Crystal, Space group, Functional, Result
BiSb5Te9, Cm, MACE-MPA-0+D3(BJ) (machine-learned potential), volume of the conventional unit cell (Z = 2) 959.2 Å³; volume per atom 31.97 Å³
ThPdAl, P-62m, DFT-LDA, volume of the conventional unit cell 182.5 Å³; number of formula units Z 3; volume per atom 20.28 Å³
BiGa2Al3As6, P3m1, PET-OMat-S (machine-learned potential), volume of the conventional unit cell 306.2 Å³; number of formula units Z 1; volume per atom 25.51 Å³
Ho3Pt2Al4, P-62m, GGA-PBEsol, volume of the conventional unit cell (9 atoms) 175.7 Å³